MnGa2 (P4/mmm) by r2SCAN, harmonic => upper-to-lower edge frequency ratio of the lowest phonon band gap (r2SCAN, 1 if no gap) 1, zero-point energy (r2SCAN) 28.7 meV per atom, r²SCAN-calculated S_vib at 298 K 103.8 J/(mol K), harmonic ρc_v(298 K) from r2SCAN 2.456 MJ/(m³·K)
Sr3Pd15Bi2 (P4/mmm) by r2SCAN, harmonic => upper-to-lower edge frequency ratio of the lowest phonon band gap (r2SCAN, 1 if no gap) 1, zero-point energy (r2SCAN) 19.4 meV per atom, r²SCAN-calculated S_vib at 298 K 890 J/(mol K)
silicon(IV) oxide (SiO2) (R-3c) by r2SCAN, harmonic => upper-to-lower edge frequency ratio of the lowest phonon band gap (r2SCAN, 1 if no gap) 1.26, zero-point energy (r2SCAN) 105.6 meV per atom, r²SCAN-calculated S_vib at 298 K 38.7 J/(mol K); vs measured: SiO2 (phase not stated): standard entropy = 41.84 J/(mol K) (298 K)
Y3ScP4 (R-3m) by r2SCAN, harmonic => upper-to-lower edge frequency ratio of the lowest phonon band gap (r2SCAN, 1 if no gap) 1, zero-point energy (r2SCAN) 39.5 meV per atom, r²SCAN-calculated S_vib at 298 K 216.8 J/(mol K)